r²SCAN gives CaF6HgNa (P42nm, #102) a total spin moment of 0.00 μB per formula unit.